Computed values

[r2SCAN meta-GGA] AlSiCN (P3m1), at 600 K: lattice contribution to the thermal conductivity parallel to a = 120 W/(m·K), lattice thermal conductivity along the b axis = 120 W/(m·K), κ_lat (c axis) = 84 W/(m·K)
[r2SCAN meta-GGA] orthorhombic intermetallic CoIrPt₁₄ (#38): DOS at EF = 1.39 per eV per atom